Simulation summary

At the DFT (PBE) level, PtCuAl (F-43m) shows a cell volume V (12 atoms) of 191.4 Å³ and a volume per atom of 15.95 Å³.
At the MACE-MPA-0 (machine-learned potential) level, In2Al2PBi3 (Pmm2) shows a unit cell volume of 258.8 Å³, a number of formula units Z of 1 and a volume per atom of 32.35 Å³.
At the HSE06 hybrid DFT level, rock-salt lead telluride shows a volume of the unit cell (8 atoms) of 277.6 Å³.
According to DFT-LDA, ilmenite magnesium metastannate has a unit-cell volume (hexagonal axes) of 329.5 Å³ and a number of atoms in the cell of 30.
At the r²SCAN+rVV10 level, Ti2Nb2MoC5 (R-3m) shows a unit cell volume (hexagonal axes, 30 atoms) of 318.2 Å³ and a volume per atom of 10.61 Å³.
At the DFT-LDA level, CsLi2Br3 (P-4m2) shows a volume of the unit cell (6 atoms) of 164.2 Å³ and a volume per atom of 27.36 Å³.
At the rVV10 level, In2S3 (R-3m) (remark: doubtful: it relaxed to a cell whose proportions differ from the given one's by over 8%) shows a cell volume V (hexagonal axes, Z = 3) of 347.0 Å³.
At the r2SCAN meta-GGA level, Pd$_{2}$CaAs$_{2}$ (P4/mmm) shows a unit cell volume of 96.10 Å³ and a number of atoms in the cell of 5.